{"formula": "rhombohedral Zr3UNa4Te8", "sg": "R-3m, #166", "xc": "r²SCAN+rVV10", "energy above hull [meV/atom]": 27, "cohesive energy [eV/atom]": 4.13, "states at Fermi level [per eV per atom]": 0.43, "unenhanced Sommerfeld coefficient [mJ/(mol K²)]": 16.2, "density [g/cm³]": 5.87}
{"formula": "tetragonal YInAs2O8", "sg": "I-4m2, #119", "xc": "DFT-r2SCAN", "vibrational entropy (50 K) [J/(mol K)]": 13, "vibrational entropy (100 K) [J/(mol K)]": 59, "vibrational entropy (200 K) [J/(mol K)]": 155, "vibrational entropy (298 K) [J/(mol K)]": 234, "vibrational entropy (600 K) [J/(mol K)]": 408, "vibrational entropy (1000 K) [J/(mol K)]": 552}
{"formula": "cubic Sn13Rh4Pr3", "sg": "Pm-3n, #223", "xc": "DFT-r2SCAN", "remark": "4f levels left out", "energy above hull [meV/atom]": 0.0, "states at Fermi level [per eV per atom]": 0.31, "unenhanced Sommerfeld coefficient [mJ/(mol K²)]": 14.6, "density [g/cm³]": 8.46, "formation energy with spin-orbit coupling [eV/atom]": -0.578}
{"formula": "Y2PdZn", "sg": "P4/mmm", "xc": "DFT-r2SCAN", "energy above hull [meV/atom]": 11, "cohesive energy [eV/atom]": 4.10, "states at Fermi level [per eV per atom]": 0.55, "unenhanced Sommerfeld coefficient [mJ/(mol K²)]": 5.20, "density [g/cm³]": 6.60}
{"formula": "orthorhombic IrTmGe", "sg": "Pnma, #62", "xc": "DFT-r2SCAN", "remark": "4f levels left out", "energy above hull [meV/atom]": 0.0, "states at Fermi level [per eV per atom]": 0.29, "unenhanced Sommerfeld coefficient [mJ/(mol K²)]": 2.07, "density [g/cm³]": 13.33, "formation energy with spin-orbit coupling [eV/atom]": -1.059}
{"formula": "tetragonal BiTi2Sc2Sb", "sg": "I4mm, #107", "xc": "DFT-r2SCAN", "energy above hull [meV/atom]": 47, "cohesive energy [eV/atom]": 4.37, "states at Fermi level [per eV per atom]": 0.64, "unenhanced Sommerfeld coefficient [mJ/(mol K²)]": 9.00, "density [g/cm³]": 6.51, "formation energy with spin-orbit coupling [eV/atom]": -0.644}
{"formula": "VRh2", "sg": "Immm", "case": "double counting: fixed, bands: pbesol, kelvin: 600", "xc": "PBEsol+DMFT at 600 K with a fixed double counting", "magnetic ions' share of the states at the poorer edge of the gap by DMFT, taken as 0 if there is no gap or a wide band sets it [%]": 0.00, "electronic heat capacity coefficient by DMFT [mJ/(mol K²)]": 10.2}
{"formula": "tetragonal V2O5 (vanadium pentoxide)", "sg": "P4_2/m, #84", "xc": "r²SCAN+U, harmonic, at constant volume", "harmonic heat capacity at 298 K by r2SCAN+U [J/(mol K)]": 124.6, "measured": "V2O5 (Pmmn): heat capacity 127.7 J/(mol K) (298 K)"}
{"formula": "2H-gallium antimonide (GaSb)", "xc": "PET-OMAD-S (machine-learned potential)", "lowest optical phonon at the zone centre (negative if imaginary) [cm⁻¹]": 40.07, "mean linear thermal expansion coefficient at 300 K [10⁻⁶/K]": 7.257, "thermal expansion coefficient across the c axis at 300 K [10⁻⁶/K]": 7.460, "thermal expansion coefficient along the c axis at 300 K [10⁻⁶/K]": 6.850, "mean Grüneisen parameter at 300 K": 0.748, "heat capacity at constant pressure at 300 K [J/(mol K)]": 47.92, "measured": "GaSb (F-43m): linear thermal expansion coefficient 6.7 10⁻⁶/K (300 K), Grüneisen parameter 0.75 (high-temperature value, thermal expansion), heat capacity 48.5 J/(mol K) (298.15 K); GaSb (zincblende, F-43m): linear thermal expansion coefficient 6.9 10⁻⁶/K (300 K)"}
{"formula": "ZrNi3Zn9", "sg": "C2/m", "xc": "DFT-r2SCAN", "energy above hull [meV/atom]": 5, "cohesive energy [eV/atom]": 2.79, "states at Fermi level [per eV per atom]": 0.37, "unenhanced Sommerfeld coefficient [mJ/(mol K²)]": 11.3, "density [g/cm³]": 8.06}
{"formula": "cubic RuNbTa2", "sg": "Fm-3m, #225", "xc": "DFT-r2SCAN", "energy above hull [meV/atom]": 20, "cohesive energy [eV/atom]": 7.45, "states at Fermi level [per eV per atom]": 0.59, "unenhanced Sommerfeld coefficient [mJ/(mol K²)]": 5.56, "density [g/cm³]": 13.93, "formation energy with spin-orbit coupling [eV/atom]": -0.300}
{"formula": "monoclinic Mn2Sr2P2N", "sg": "C2/m, #12", "xc": "DFT-r2SCAN", "energy above hull [meV/atom]": 0.0, "cohesive energy [eV/atom]": 4.14, "states at Fermi level [per eV per atom]": 0.21, "unenhanced Sommerfeld coefficient [mJ/(mol K²)]": 3.43, "density [g/cm³]": 4.50}